DFT results

[r2SCAN+rVV10 with HSE06 band edges] GaS (0001)/CaMg2N2 (0001) junction: valence band step from CaMg2N2 to GaS = -1.63 eV, conduction band step from CaMg2N2 to GaS = -2.66 eV
[r2SCAN+rVV10 with HSE06 band edges] AlP (110)/WSe2 (0001) junction: valence band step from WSe2 to AlP = -1.30 eV, conduction band step from WSe2 to AlP = -0.45 eV
[r2SCAN+rVV10 with HSE06 band edges] ScN (100)/In4Sn3O12 (01-1) junction: valence band step from In4Sn3O12 to ScN = 3.08 eV, conduction band step from In4Sn3O12 to ScN = 1.22 eV
[r2SCAN+rVV10 with HSE06 band edges] CaS (100)/SrIn2P2 (10-12) junction: valence band step from SrIn2P2 to CaS = -2.63 eV, conduction band step from SrIn2P2 to CaS = -0.242 eV
[r2SCAN+rVV10 with HSE06 band edges] Cmc21 Bi2GeO5(110) on Pnma LaAsTe(100): valence band step from LaAsTe to Bi2GeO5 = -2.86 eV
[r2SCAN+rVV10 with HSE06 band edges] SiC2N4 (100)/CaO (100) junction: valence band step from CaO to SiC2N4 = 0.48 eV, conduction band step from CaO to SiC2N4 = 0.73 eV
[r2SCAN+rVV10 with HSE06 band edges] Ba2BiSbO6 (11-20)/NbFeSb (110) junction: valence band step from NbFeSb to Ba2BiSbO6 = -1.34 eV, conduction band step from NbFeSb to Ba2BiSbO6 = 0.104 eV
[r2SCAN+rVV10 with HSE06 band edges] cubic ZnS (100)/Ta3N5 (110) junction: valence band step from Ta3N5 to ZnS = 0.563 eV, conduction band step from Ta3N5 to ZnS = 1.73 eV
[r2SCAN+rVV10 with HSE06 band edges] AlF3 (0001)/Rb2O (111) junction: valence band step from Rb2O to AlF3 = -6.93 eV, conduction band step from Rb2O to AlF3 = 1.07 eV
[r2SCAN+rVV10 with HSE06 band edges] hexagonal MoS2 (0001)/InPS4 (100) junction: valence band step from InPS4 to MoS2 = 1.76 eV, conduction band step from InPS4 to MoS2 = -0.258 eV
[r2SCAN+rVV10 with HSE06 band edges] InF3 (10-14)/CuGaS2 (110) junction, lattice match 2: valence band step from CuGaS2 to InF3 = -4.47 eV, conduction band step from CuGaS2 to InF3 = -0.220 eV
[r2SCAN+rVV10 with HSE06 band edges] InSe (0001) (P6_3/mmc)/AlInAs2 (100) [zincblende (110)] junction: valence band step from AlInAs2 to InSe = -0.41 eV, conduction band step from AlInAs2 to InSe = -0.68 eV